First-principles data

Compound, Space group, Theory, DFT-calculated bandgap of the α-NaFeO₂-type phase [eV]
Ga₂GeSb, #122, the relaxation of a second structure type (r²SCAN), 0.00